Calculated properties

According to r2SCAN+rVV10, PbFCl-type CaHBr (remark: without LO-TO splitting) has a highest phonon wavenumber at q = 0 (without LO–TO splitting) of 1042 cm^-1.
According to r2SCAN+U, NbTaMnO6 (No. 102) (remark: has imaginary modes; without LO-TO splitting) has a highest phonon wavenumber at q = 0 (without LO–TO splitting) of 867 cm^-1.
At the DFT (PBEsol) level, GaAlInB2N5 (Cm) (-1.6% biaxial strain in the (001) plane) (remark: without LO-TO splitting) shows a highest phonon wavenumber at q = 0 (without LO–TO splitting) of 1017 cm^-1.
At the r2SCAN meta-GGA level, RbBe2B3O7 (No. 31) (remark: without LO-TO splitting) shows a highest phonon wavenumber at q = 0 (without LO–TO splitting) of 1579 cm^-1.
At the PET-OMat-S (machine-learned potential) level, Fe6SnSi (P4/mmm) (remark: without LO-TO splitting) shows a highest phonon wavenumber at q = 0 (without LO–TO splitting) of 324 cm^-1.
At the GFN1-xTB (tight binding) level, MoS3 (No. 74) (ε_biax = +2% in the (001) plane, all other strains zero) (remark: without LO-TO splitting) shows a highest phonon wavenumber at q = 0 (without LO–TO splitting) of 399 cm^-1.
According to rVV10, C3H6NSb (No. 15) (at 2 gigapascals) (remark: without LO-TO splitting) has a highest phonon wavenumber at q = 0 (without LO–TO splitting) of 3111 cm^-1.
According to r2SCAN meta-GGA, LiCa2C3H (No. 127) (remark: without LO-TO splitting) has a highest phonon wavenumber at q = 0 (without LO–TO splitting) of 1762 cm^-1.
At the HSE06 hybrid DFT level, WSc6O12 (No. 148) (remark: without LO-TO splitting) shows a highest phonon wavenumber at q = 0 (without LO–TO splitting) of 859 cm^-1.
According to r2SCAN meta-GGA, ZrIrBi (F-43m) (remark: without LO-TO splitting) has a highest phonon wavenumber at q = 0 (without LO–TO splitting) of 182 cm^-1.
According to DFT (PBEsol), Ti4W (No. 12) (with the lattice vectors of WMo4) (remark: without LO-TO splitting) has a highest phonon wavenumber at q = 0 (without LO–TO splitting) of 249 cm^-1.
At the DFT (PBEsol) level, GaCuPdIr (No. 216) (+1% biaxial strain parallel to (001)) (remark: without LO-TO splitting) shows a highest phonon wavenumber at q = 0 (without LO–TO splitting) of 215 cm^-1.